According to r2SCAN+rVV10, ScPbRbCl6 (space group P-31c, trigonal) has a scandium electric field gradient (Vzz) of -0.176 ×10²¹ V/m², an asymmetry parameter η of the Sc EFG tensor of 0.00, a Sc quadrupolar coupling constant CQ (absolute value) of 0.936 MHz, a highest nuclear quadrupole resonance frequency of scandium of 0.201 MHz, a chlorine electric field gradient (Vzz) of -5.13 ×10²¹ V/m² and an asymmetry parameter η of the Cl EFG tensor of 0.61.
According to DFT-r2SCAN, a (001) slab of AlMnSi (space group I4mm, tetragonal) (top layer Al, then Mn, from the bulk band edges) has a surface ionization potential (IP) of 3.57 eV.
At the DFT (LDA) level, a (110) slab of Pt3Co (space group P4/mmm, tetragonal) (7.7 Å film) (remark: doubtful) shows a density of electronic states g(E) within roughly 0.2 eV on either side of the Fermi level of 1.282 states/eV per atom.
At the DFT-r2SCAN level, WNb4C2N3 (space group P3m1, trigonal) shows a lattice parameter a of 2.968 Å and a unit cell dimension c of 14.38 Å.
According to MACE-MPA-0 (machine-learned potential), Ag2BiGaS4 (space group I-42m) (remark: doubtful: the cell is unstable against strain in DFT) has a single-crystal elastic constant C11 of 62.66 GPa, a single-crystal elastic constant C12 of 47.88 GPa, a single-crystal elastic constant C13 of 39.22 GPa, a single-crystal elastic constant C33 of 48.12 GPa and a single-crystal elastic constant C44 of 12.85 GPa.
At the DFT-PBEsol level, Bi2TiZr3As2 (space group P3m1, trigonal) shows a B0 of 109 GPa.
According to DFT-HSE06, a S-on-P substitution (S(P)) in SrLi4P2 (space group R-3m, rhombohedral) has a donor level (0/+1) above Ev of 1.62 eV and a donor level (0/+1) below Ec of 0.03 eV.
At the DFT-r2SCAN level, Cd2BiAg3O6 (space group C2/m, monoclinic) (at 300 K) shows a median speed of the phonons responsible for heat conduction along the easiest heat-flow direction of 3.2 km/s and a median lifetime of heat-carrying phonons along the direction of highest thermal conductivity of 47 ps.